Formula, Space group, Functional, Surface energy γ of the lowest-energy face in its most stable termination [J/m^2], WF of the most easily formed facet in its most stable termination [eV]
Pd3Te4, C2/m, r²SCAN, 0.23, 4.75
YTiSi, P4/nmm, r2SCAN+rVV10, 0.99, 2.96